Simulation summary

crystal  symmetry  method  strongest infrared line wavenumber [cm^-1]  infrared intensity I$_{IR}$ of the strongest IR-active phonon [km/mol]  sum of infrared (IR) band intensities [km/mol]  highest polar LO phonon frequency [cm^-1]
Ba3CaPdO6  R-3c  r2SCAN  451  1429  6921  563
AgPdZr$_2$F$_{11}$  C2/m  r²SCAN and HSE06  427  1520  5714  671
KNdTe$_4$  P4/nbm  r²SCAN+rVV10 and r²SCAN  131  399  565  173
Ba$_3$CoMn$_2$O$_9$  C2/m  r²SCAN+U and PBEsol+U  386  2910  15606  726